Simulation summary

Task: estimate the AM05 result for beta-moly disilicide.
Answer: unit cell volume (Z = 3) 118.3 Å³

Q: What does PBEsol give for MoO12Ta4W (C2/m) (remark: doubtful)?
A: The unit cell volume is 406.8 Å³ and the number of formula units Z is 2.

Q: What does PET-MAD-S 1.6+D3(BJ) (machine-learned potential) give for F4GeSi3Sr4 (Pm)?
A: The unit cell volume is 239.2 Å³ and the number of formula units Z is 1.

Task: estimate the r2SCAN result for CuHfPdRh (Pmmm).
Answer: unit cell volume (Z = 1) 59.40 Å³

Q: What does r2SCAN give for Ba5GaSi2 (I4/mcm)?
A: The unit cell volume is 1257 Å³, the number of formula units Z is 4 and the volume per atom is 39.28 Å³.

Task: estimate the PBEsol result for Ag3Co2CuSn2 (Amm2).
Answer: unit cell volume 250.3 Å³ and number of formula units Z 2

Task: estimate the revPBE+D3 result for orthorhombic dicadmium stannate.
Answer: unit cell volume 180.9 Å³, number of atoms in the cell 14 and volume per atom 12.92 Å³

Task: estimate the rev-vdW-DF2 result for orthorhombic copper metagermanate (Pmma).
Answer: unit cell volume (10 atoms) 123.2 Å³ and volume per atom 12.32 Å³

Task: estimate the LDA result for MgPtBi (F-43m).
Answer: unit cell volume 260.5 Å³ and number of formula units Z 4

Task: estimate the r2SCAN result for CaFeIO6 (P312).
Answer: unit cell volume 115.4 Å³ and number of atoms in the cell 9

Q: What does SevenNet-0 (machine-learned potential) give for Sc3O (P6322)?
A: The unit cell volume (8 atoms) is 140.0 Å³ and the volume per atom is 17.50 Å³.

Q: What does PBEsol give for Ga7Ni2Sc (I4/mmm)?
A: The unit cell volume (20 atoms) is 308.0 Å³ and the volume per atom is 15.40 Å³.

Q: What does r2SCAN give for AlInTe3 (P21/m)?
A: The unit cell volume is 368.8 Å³, the number of atoms in the cell is 10 and the volume per atom is 36.88 Å³.

Q: What does r2SCAN+rVV10 give for Br4CdMg (R-3m)?
A: The unit cell volume (hexagonal axes) is 498.6 Å³ and the number of formula units Z is 3.

Q: What does r2SCAN give for RbKNaSb (P63mc)?
A: The unit cell volume (Z = 2) is 317.0 Å³.

Task: estimate the PBEsol result for Ga9Nb2Zr (C2/m).
Answer: unit cell volume 382.9 Å³, number of atoms in the cell 24 and volume per atom 15.95 Å³